First-principles data

Crystal; Space group; Functional; E_f [eV/atom]
Ti2TaN2; Cmc21; r²SCAN; -1.54